First-principles data

- orthorhombic calcium thioaluminate (CaAl₂S₄) (space group Cccm), temp. 300 K: DFT-r2SCAN κL ∥ a (within one 100 nm grain) 5.0 W/(m·K), lattice thermal conductivity along the b axis within a single 100 nm grain 1.7 W/(m·K), κL along c in a single 100 nm grain 1.4 W/(m·K)
- hexagonal Fe₃(BO₃)F₃ (space group P6₃/m), temp. 300 K: r²SCAN+U κL ∥ a (within one 100 nm grain) 2.5 W/(m·K), lattice thermal conductivity along the b axis within a single 100 nm grain 2.5 W/(m·K), κL along c in a single 100 nm grain 5.4 W/(m·K)
- monoclinic manganese phosphorus triselenide (MnPSe₃) (space group C2/m), temp. 300 K: r²SCAN+rVV10 κL ∥ a (within one 100 nm grain) 3.1 W/(m·K), lattice thermal conductivity along the b axis within a single 100 nm grain 3.0 W/(m·K), κL along c in a single 100 nm grain 0.87 W/(m·K)
- monoclinic CeH₂CP₂O₆ (space group C2/m), temp. 300 K: r²SCAN+U κL ∥ a (within one 100 nm grain) 2.6 W/(m·K), lattice thermal conductivity along the b axis within a single 100 nm grain 2.9 W/(m·K), κL along c in a single 100 nm grain 3.2 W/(m·K)
- Zn2Ni3O8 (space group P63mc), at 600 K: r²SCAN+U κL ∥ a (within one 100 nm grain) 5.8 W/(m·K), lattice thermal conductivity along the b axis within a single 100 nm grain 5.8 W/(m·K), κL along c in a single 100 nm grain 2.9 W/(m·K)
- monoclinic tin sesquiselenide (Sn₂Se₃) (space group Cc), temp. 300 K: r²SCAN+rVV10 κL ∥ a (within one 100 nm grain) 0.55 W/(m·K), lattice thermal conductivity along the b axis within a single 100 nm grain 0.33 W/(m·K), κL along c in a single 100 nm grain 0.75 W/(m·K)
- BaNdInO4 (space group P21/c), at 300 K: DFT-r2SCAN κL ∥ a (within one 100 nm grain) 1.5 W/(m·K), lattice thermal conductivity along the b axis within a single 100 nm grain 1.7 W/(m·K), κL along c in a single 100 nm grain 1.5 W/(m·K)
- rhombohedral Mn₃PdO₈ (manganese palladium oxide) (space group R3̄m), temp. 300 K: r²SCAN+U+rVV10 κL ∥ a (within one 100 nm grain) 54 W/(m·K), lattice thermal conductivity along the b axis within a single 100 nm grain 54 W/(m·K), κL along c in a single 100 nm grain 2.5 W/(m·K)